Computed values

According to DFT-r2SCAN, cubic ZrSr₂GeO₆ (Fm3̄m, No. 225) has a unit cell volume (40 atoms) of 498.0 Å³ and a volume per atom of 12.45 Å³.